{"formula": "LiCr2SbO6", "sg": "R3", "xc": "r2SCAN+U", "electron density of states mass [m_e]": 2.8, "effective density of conduction states at 300 K [per cm³]": 1.2e+20, "distance to the next conduction band of its spin [eV]": 0.41, "distance to the conduction bottom of the other spin [eV]": 0.40, "hole mass [m_e]": 7.4, "hole density of states mass [m_e]": 13}
{"formula": "cassiterite (SnO₂)", "case": "complex of substitutional Sb on the Sn site and substitutional Sb on the Sn site (Sb_Sn–Sb_Sn)", "xc": "hybrid DFT (HSE06)", "binding energy (positive if they attract) (Fermi level at the valence band's top) [eV]": -0.37, "binding energy (positive if they attract) (Fermi level at mid-gap) [eV]": -0.37, "binding energy (positive if they attract) (Fermi level at the conduction band's bottom) [eV]": -0.37, "binding energy (positive if they attract) (between neutral defects) [eV]": -0.37}
{"formula": "MoIr5Ga4", "sg": "P4/mmm", "xc": "DFT (r2SCAN)", "remark": "metallic, and in good metals electrons carry most of the heat", "bulk over shear modulus": 2.65, "longitudinal sound speed [km/s]": 4.99, "transverse sound speed [km/s]": 2.50, "mean sound speed [km/s]": 2.80, "Debye temperature [K]": 346, "minimum lattice thermal conductivity [W/(m K)]": 0.95}
{"formula": "Ca₂OCl₂", "sg": "R-3m", "xc": "r2SCAN+rVV10", "net magnetic moment [μB/atom]": 0.00}
{"formula": "molybdenum manganese silicide (MoMnSi)", "sg": "P-62m", "xc": "DFT (r2SCAN)", "remark": "metallic, and in good metals electrons carry most of the heat", "bulk over shear modulus": 1.65, "longitudinal sound speed [km/s]": 6.75, "transverse sound speed [km/s]": 3.91, "mean sound speed [km/s]": 4.34, "Debye temperature [K]": 542, "minimum lattice thermal conductivity [W/(m K)]": 1.4}
{"formula": "Ag₂FeSiS₄", "sg": "Pc", "xc": "PBEsol+DMFT", "largest lasting moment of a d shell in the paramagnet [μB]": 3.280, "largest instantaneous moment of a d shell [μB]": 3.358}
{"formula": "MnCo₃ intermetallic", "sg": "Pmmn", "xc": "DFT (r2SCAN)", "electrons per atom (filled shells, Mn 3d)": 5.8, "band centre from the Fermi level (filled shells, Mn 3d) [eV]": -2.28, "electrons per atom (filled shells, Co 3d)": 7.8, "band centre from the Fermi level (filled shells, Co 3d) [eV]": -2.66}
{"formula": "BaPdInGa intermetallic", "sg": "R3m", "xc": "DFT (r2SCAN)", "formation energy [eV/atom]": -0.61}